Calculated properties

crystal  symmetry  case  method  result
K2P2Pd  Cmcm  valence-band holes  HSE06 + spin-orbit coupling  maximum power factor per unit relaxation time (PF/τ) at room temperature 37 ×10¹⁰ W/(m K² s); maximum power factor per unit relaxation time (PF/τ) at 600 K 61 ×10¹⁰ W/(m K² s); maximum power factor per unit relaxation time (PF/τ) at 900 K 73 ×10¹⁰ W/(m K² s)
TiSn3S8  R-3m  +1% biaxial strain in the (11-20) plane  LDA  computed Eg 0.3 eV